Computed values

DFT (r2SCAN) run on rhombohedral strontium lutetium tantalum oxide Sr₂LuTaO₆ [R3̄, no. 148] finished: E_f = -3.5 eV/atom
HSE (33% exact exchange) defect energies in mass action run on ZnTe:Li ([Li] = 10^19.1 cm⁻³, growth temperature 800 °C, anion share 0.9) finished: log10 p (cm^-3) = 18.93, log10(compensating charge concentration [cm^-3]) = 18.11, supersaturation of the dopant = -0.160 eV
HSE06@PBE run on tetragonal magnesium zinc oxide MgZnO₂ [P4̄m2, no. 115], +2% biaxial strain in the (001) plane, other dimensions held finished: calculated band gap = 3.4 eV; vs measured: Mg0.5Zn0.5O (alloy): band gap = 4.5 eV (film)
r2SCAN+rVV10 run on orthorhombic calcium yttrium telluride CaY₂Te₇ [Cmmm, no. 65] finished: E_f = -1.2 eV/atom
DFT (r2SCAN) run on C15 YCo₂ finished: crystallographic density Dx = 7.44 g/cm^3, E_coh = 4.61 eV/atom, D(EF) = 1.05 per eV per atom
r2SCAN+rVV10 run on orthorhombic cesium lithium hafnium selenide CsLiHfSe₃ [Cmcm, no. 63] (remark: without LO-TO splitting) finished: top zone-centre optical mode = 457 cm^-1
DFT (r2SCAN) run on MgTi2Pd2 [I4/mmm] finished: volume = 16 A^3/atom
hybrid DFT (HSE06) run on tetragonal Cu1 F1 Sr1 Te1 [P4/nmm, no. 129] finished: calculated band gap = 2.5 eV
DFT (r2SCAN) run on cubic C1 N3 Ti4 [Pm3̄m, no. 221] finished: volume = 10 A^3/atom
DFT (PBE) run on rhombohedral Zn₃TeO₆ (trizinc tellurate) [R3̄, no. 148] finished: calculated lowest direct bandgap = 1.40 eV
DFT-LDA run on AuCu2In [P-3m1] finished: volume = 15 A^3/atom
DFT (PBEsol) run on orthorhombic C1 Si2 Sn1 [Fmm2, no. 42] finished: volume = 19 A^3/atom
r2SCAN+D3 run on rhombohedral magnesium cadmium telluride MgCd₃Te₄ [R3m, no. 160] finished: crystallographic density Dx = 5.28 g/cm^3, decomposition energy (negative if stable) = 0 meV per atom
PET-OMAD-S (machine-learned potential) run on tetragonal HfTiO₄ (hafnium titanate) [P4/nbm, no. 125] finished: volume = 10 A^3/atom
DFT (r2SCAN) run on orthorhombic K₂PbO₃ (potassium metaplumbate) [Cmc2₁, no. 36] finished: m*_DOS,e = 0.527 m₀, lightest principal electron mass = 0.397 m₀, effective electron mass mn* in the direction of largest mass = 0.64 m₀, smallest direct gap between the first and second conduction bands near the band edge = 2.05 eV, valence-band DOS effective mass = 12.078 m₀, minimum eigenvalue of the hole effective-mass tensor = 4.553 m₀
DFT (PBEsol) run on tetragonal Al3 P1 Sb2 [I4̄m2, no. 119] finished: min. optical phonon freq. at Γ (imag. as negative) = 57.46 cm^-1, isotropic average of the lattice thermal conductivity tensor at 300 K = 22.01 W/m-K, κ_lat ⊥ c at 300 K = 25.04 W/m-K, Tr(κL)/3 at 300 K with zero isotopic mass variance = 22.31 W/m-K